Computed values

EuW4Si2 (Pnnm) was studied in PBE+U (remark: another spin order may be lower), where its net moment per formula unit equals 7.09 μB.
Within BLYP, MgCu$_2$Zn$_3$O$_6$ (P31m, No. 157) is found to have a net moment per formula unit of 0.00 μB.
Within r2SCAN, CsNa(N$_3$)$_2$ (R$\bar{3}$m, No. 166) is found to have a net moment per formula unit of 0.00 μB.
Within r2SCAN+rVV10, CoIn$_4$ (P4/mmm, No. 123) is found to have a net moment per formula unit of 0.00 μB.
Within PBEsol, Co$_4$Ni$_3$PtB$_4$ (Amm2, No. 38) (remark: another spin order may be lower) is found to have a net moment per formula unit of 2.99 μB.
Ba$_2$CuZn (P6$_3$/mmc, No. 194) was studied in r2SCAN+rVV10, where its net moment per formula unit equals 0.00 μB.
CoSc$_5$Nb$_6$O$_{24}$ (P$\bar{1}$, No. 2) was studied in r2SCAN, where its net moment per formula unit equals 0.00 μB.
Within r2SCAN, CsNiCrF6 (Imma) is found to have a net moment per formula unit of 0.00 μB.
Within HSE06, Sr2CoIn2O6 (C2/m) (remark: another spin order may be lower) is found to have a net moment per formula unit of 3.00 μB.
Within r2SCANh, Ca$_6$La$_6$ScAl$_{12}$Hf$_6$SbO$_{48}$ (R$\bar{3}$, No. 148) is found to have a net moment per formula unit of 0.00 μB.
Within r2SCAN, Mg$_4$Pd$_3$Bi (P4/mmm, No. 123) is found to have a net moment per formula unit of 0.00 μB.
Within r2SCAN, Mn$_2$Pd$_2$Au$_3$ (C2/m, No. 12) is found to have a net moment per formula unit of 0.00 μB.